trigonal SrRuFeO6 (strontium ruthenium iron oxide) (No. 163) was studied in r2SCAN, where its cell volume V equals 235.9 Å³, its number of atoms in the cell equals 18 and its volume per atom equals 13.10 Å³. Within PBE, orthorhombic PbSrSn2O6 (lead strontium tin oxide) (No. 25) is found to have a cell volume V (10 atoms) of 141.1 Å³. Within r2SCAN+U, monoclinic ZnVO(PO4) (No. 15) is found to have a cell volume V (32 atoms) of 367.7 Å³. orthorhombic CdZn3SeTe3 (No. 38) was studied in PET-OMat-S+D3(BJ) (machine-learned potential), where its cell volume V equals 452.8 Å³ and its number of formula units Z equals 2. Within optB88-vdW, Ti2InN (R-3m) is found to have a cell volume V (hexagonal axes, Z = 3) of 175.4 Å³. Within r2SCAN, cubic Cs2CdPdCl6 (cesium cadmium palladium chloride) (No. 225) is found to have a cell volume V of 1103 Å³, a number of formula units Z of 4 and a volume per atom of 27.58 Å³. monoclinic Li2YSbTe2Se2 (No. 10) was studied in r2SCAN, where its cell volume V (Z = 1) equals 210.9 Å³. tetragonal YAgP2 (yttrium silver phosphide) (No. 129) was studied in r2SCAN, where its cell volume V (Z = 2) equals 150.4 Å³. Within PBEsol, orthorhombic HfTiZr3N5 (hafnium titanium zirconium nitride) (No. 44) is found to have a cell volume V of 225.2 Å³ and a number of formula units Z of 2. Within SevenNet-0 (machine-learned potential), trigonal InAlB2N4 (No. 156) is found to have a cell volume V (8 atoms) of 74.92 Å³. Within PBEsol, tetragonal intermetallic BaCaLa2Cu (No. 123) is found to have a cell volume V (Z = 1) of 186.1 Å³. rhombohedral LaFeO3 was studied in PBEsol (remark: doubtful), where its cell volume V (hexagonal axes) equals 334.5 Å³ and its number of formula units Z equals 6. orthorhombic CsKPdI4 (cesium potassium palladium iodide) (No. 47) was studied in HSE06, where its cell volume V (7 atoms) equals 339.1 Å³ and its volume per atom equals 48.45 Å³. orthorhombic MgCo2O3 (magnesium cobalt oxide) (No. 36) was studied in rigid-ion Morse (force field), where its cell volume V equals 288.2 Å³ and its number of formula units Z equals 4. orthorhombic RbCa2IO6 (No. 58) was studied in r2SCAN, where its cell volume V (Z = 2) equals 299.8 Å³ and its volume per atom equals 14.99 Å³. Within PBE, hexagonal TaC (tantalum carbide) (No. 189) is found to have a cell volume V (6 atoms) of 73.45 Å³. InSn3As (P-42m) was studied in r2SCAN+rVV10, where its cell volume V (40 atoms) equals 1289 Å³. Within PBEsol, beta-Ti3Au (No. 223) is found to have a cell volume V of 128.0 Å³, a number of formula units Z of 2 and a volume per atom of 16.00 Å³. rhombohedral intermetallic Mg4CuZnGa2 (No. 166) was studied in PBEsol, where its cell volume V (hexagonal axes, Z = 3) equals 414.0 Å³ and its volume per atom equals 17.25 Å³. cubic ZnTe (zinc telluride) (No. 223) was studied in r2SCAN+rVV10, where its cell volume V equals 424.2 Å³, its number of formula units Z equals 6 and its volume per atom equals 35.35 Å³. Within vdW-DF-cx, tetragonal CsSn2Br5 (cesium tin bromide) (No. 140) is found to have a cell volume V (Z = 4) of 1064 Å³. Within HISS, orthorhombic SrZnNiSi2N (No. 22) is found to have a cell volume V of 369.4 Å³, a number of formula units Z of 4 and a volume per atom of 15.39 Å³. Within r2SCAN+D3(BJ), orthorhombic ScSe5 (scandium selenide) (No. 63) is found to have a cell volume V of 617.2 Å³ and a number of formula units Z of 4. Within r2SCAN, Ga4P2AsSb (P3m1) is found to have a cell volume V of 183.1 Å³, a number of atoms in the cell of 8 and a volume per atom of 22.89 Å³.